First-principles data

At the r²SCAN level, Co2SrAs2 in I4/mmm, tetragonal shows an average volume per atom of 18.2 Å^3/atom.
According to r2SCAN+D4, ordered Ga2Ge0.5Si0.5S2 in P3m1, trigonal has an average volume per atom of 21.7 Å^3/atom.